Simulation summary

With r2SCAN+rVV10, harmonic, at constant volume, we obtain for ordered InAs0.25P0.75 [P-43m, #215] an isochoric heat capacity at 298 K from r2SCAN harmonic lattice dynamics of 45.6 J/(mol K).
With PET-OMAD-S (machine-learned potential), we obtain for scheelite-type ScVO4 [I41/a] a lowest ω_opt(Γ) (< 0 if imaginary) of 177.8 cm-1, a mean coefficient of linear thermal expansion at T = 300 K of 6.935 ppm/°C, a macroscopic Grüneisen parameter at 300 K of 1.160, a heat capacity at constant pressure (300 K) of 111.54 J/(mol K) and a standard entropy at 298.15 K of 103.50 J/(mol K). As measured, ScVO4 (zircon, I41/amd) has a linear thermal expansion coefficient of 4.05 10⁻⁶/K (along a, 293 to 1473 K, high-temperature XRD).